DFT results

Q: What does r²SCAN+rVV10 give for monoclinic HfPbS₄Tl₂ (space group C2/c, No. 15)?
A: The vibrational entropy S_vib at T = 50 K is 73.6 J/(mol K), the vibrational entropy S_vib at T = 100 K is 153.6 J/(mol K), the vibrational entropy S_vib at T = 200 K is 265.6 J/(mol K), the vibrational entropy S_vib at T = 298 K is 340.0 J/(mol K), the vibrational entropy S_vib at T = 600 K is 475.2 J/(mol K) and the vibrational entropy S_vib at T = 1000 K is 576.8 J/(mol K).